First-principles data

compound; symmetry; theory; result
tetragonal FeO; P4_2/mmc, tetragonal; r2SCAN+U; "cell volume 48.72 Å³; number of formula units Z 2"
tetragonal NaInTe2; I4/mcm, tetragonal; r2SCAN; "cell volume 508.2 Å³; number of atoms in the cell 16"